Calculated properties

r²SCAN predicts that tetragonal ZrRu5Al4 (P4/mmm) has a bare plasma frequency ωpl of 5.66 eV, a square root of the mean-square Fermi velocity of 4.68 ×10⁵ m/s, a bulk resistivity × electron mean free path of 8.97 ×10⁻¹⁶ Ω m², a plasma frequency along the direction where it is lowest of 4.16 eV, a highest plasma frequency ωp in any direction of 6.28 eV and a figure of merit ρλ along the optimal transport axis of 7.42 ×10⁻¹⁶ Ω m².

r²SCAN predicts that cubic CoRhAs (F-43m) has a bare plasma frequency ωpl of 4.87 eV, a square root of the mean-square Fermi velocity of 5.74 ×10⁵ m/s and a bulk resistivity × electron mean free path of 12.2 ×10⁻¹⁶ Ω m².

r²SCAN gives monoclinic IrGa (C2/m) a bare plasma frequency ωpl of 4.77 eV, a square root of the mean-square Fermi velocity of 7.45 ×10⁵ m/s, a bulk resistivity × electron mean free path of 16.8 ×10⁻¹⁶ Ω m², a plasma frequency along the direction where it is lowest of 3.10 eV, a highest plasma frequency ωp in any direction of 5.59 eV and a figure of merit ρλ along the optimal transport axis of 11.9 ×10⁻¹⁶ Ω m².

r²SCAN predicts that cubic MoCo2Zn (Fm-3m) has a bare plasma frequency ωpl of 2.72 eV, a square root of the mean-square Fermi velocity of 3.71 ×10⁵ m/s, a bulk resistivity × electron mean free path of 26.1 ×10⁻¹⁶ Ω m² and a degree of transport spin polarisation of 96 %.

r²SCAN gives orthorhombic La3Ge (Pnma) a bare plasma frequency ωpl of 1.39 eV, a square root of the mean-square Fermi velocity of 2.14 ×10⁵ m/s, a bulk resistivity × electron mean free path of 59.5 ×10⁻¹⁶ Ω m², a plasma frequency along the direction where it is lowest of 1.23 eV, a highest plasma frequency ωp in any direction of 1.47 eV and a figure of merit ρλ along the optimal transport axis of 52.5 ×10⁻¹⁶ Ω m².

r²SCAN gives cubic GaRh5S8 (F-43m) a bare plasma frequency ωpl of 0.96 eV, a square root of the mean-square Fermi velocity of 1.13 ×10⁵ m/s, a bulk resistivity × electron mean free path of 67.7 ×10⁻¹⁶ Ω m² and a degree of transport spin polarisation of -100 %.

r²SCAN gives monoclinic ScTiW2C3 (Cm) a bare plasma frequency ωpl of 4.13 eV, a square root of the mean-square Fermi velocity of 4.55 ×10⁵ m/s, a bulk resistivity × electron mean free path of 14.1 ×10⁻¹⁶ Ω m², a plasma frequency along the direction where it is lowest of 3.14 eV, a highest plasma frequency ωp in any direction of 4.57 eV and a figure of merit ρλ along the optimal transport axis of 11.4 ×10⁻¹⁶ Ω m².

r²SCAN predicts that orthorhombic NbMnB (Pmma) has a bare plasma frequency ωpl of 2.94 eV, a square root of the mean-square Fermi velocity of 2.67 ×10⁵ m/s, a bulk resistivity × electron mean free path of 16.9 ×10⁻¹⁶ Ω m², a plasma frequency along the direction where it is lowest of 2.00 eV, a highest plasma frequency ωp in any direction of 3.72 eV and a figure of merit ρλ along the optimal transport axis of 12.1 ×10⁻¹⁶ Ω m².

r²SCAN gives monoclinic Mo2Ga3Al4 (C2/m) a bare plasma frequency ωpl of 2.99 eV, a square root of the mean-square Fermi velocity of 4.15 ×10⁵ m/s, a bulk resistivity × electron mean free path of 24.3 ×10⁻¹⁶ Ω m², a plasma frequency along the direction where it is lowest of 2.83 eV, a highest plasma frequency ωp in any direction of 3.08 eV and a figure of merit ρλ along the optimal transport axis of 23.3 ×10⁻¹⁶ Ω m².

r²SCAN predicts that Li6AuCd5 (Immm) has a bare plasma frequency ωpl of 6.92 eV, a square root of the mean-square Fermi velocity of 10.3 ×10⁵ m/s, a bulk resistivity × electron mean free path of 11.2 ×10⁻¹⁶ Ω m², a plasma frequency along the direction where it is lowest of 6.72 eV, a highest plasma frequency ωp in any direction of 7.14 eV and a figure of merit ρλ along the optimal transport axis of 10.6 ×10⁻¹⁶ Ω m².

r²SCAN predicts that hexagonal YHfPd4Al2 (P-6m2) has a bare plasma frequency ωpl of 4.67 eV, a square root of the mean-square Fermi velocity of 5.12 ×10⁵ m/s, a bulk resistivity × electron mean free path of 12.3 ×10⁻¹⁶ Ω m², a plasma frequency along the direction where it is lowest of 3.30 eV, a highest plasma frequency ωp in any direction of 5.22 eV and a figure of merit ρλ along the optimal transport axis of 10.3 ×10⁻¹⁶ Ω m².

r²SCAN predicts that La3Co2Ga3 (C2/m) has a bare plasma frequency ωpl of 2.69 eV, a square root of the mean-square Fermi velocity of 3.49 ×10⁵ m/s, a bulk resistivity × electron mean free path of 24.8 ×10⁻¹⁶ Ω m², a plasma frequency along the direction where it is lowest of 2.31 eV, a highest plasma frequency ωp in any direction of 2.98 eV and a figure of merit ρλ along the optimal transport axis of 20.5 ×10⁻¹⁶ Ω m².

r2SCAN+rVV10 gives rhombohedral Cs4IrH6 (R-3c) a bare plasma frequency ωpl of 2.05 eV, a square root of the mean-square Fermi velocity of 4.84 ×10⁵ m/s, a bulk resistivity × electron mean free path of 57.7 ×10⁻¹⁶ Ω m², a plasma frequency along the direction where it is lowest of 2.02 eV, a highest plasma frequency ωp in any direction of 2.10 eV and a figure of merit ρλ along the optimal transport axis of 56.2 ×10⁻¹⁶ Ω m².

r²SCAN gives orthorhombic Sc3Hf (Pmm2) a bare plasma frequency ωpl of 2.41 eV, a square root of the mean-square Fermi velocity of 2.16 ×10⁵ m/s, a bulk resistivity × electron mean free path of 19.3 ×10⁻¹⁶ Ω m², a plasma frequency along the direction where it is lowest of 1.69 eV, a highest plasma frequency ωp in any direction of 2.72 eV and a figure of merit ρλ along the optimal transport axis of 15.0 ×10⁻¹⁶ Ω m².

r2SCAN+rVV10 gives monoclinic LaSn3Se6 (P2_1/m) a bare plasma frequency ωpl of 1.48 eV, a square root of the mean-square Fermi velocity of 2.91 ×10⁵ m/s, a bulk resistivity × electron mean free path of 69.2 ×10⁻¹⁶ Ω m², a plasma frequency along the direction where it is lowest of 0.95 eV, a highest plasma frequency ωp in any direction of 1.92 eV and a figure of merit ρλ along the optimal transport axis of 41.2 ×10⁻¹⁶ Ω m².

r²SCAN predicts that orthorhombic Ba3Pt3Ga8 (Immm) has a bare plasma frequency ωpl of 3.31 eV, a square root of the mean-square Fermi velocity of 6.25 ×10⁵ m/s, a bulk resistivity × electron mean free path of 29.5 ×10⁻¹⁶ Ω m², a plasma frequency along the direction where it is lowest of 2.89 eV, a highest plasma frequency ωp in any direction of 3.63 eV and a figure of merit ρλ along the optimal transport axis of 23.8 ×10⁻¹⁶ Ω m².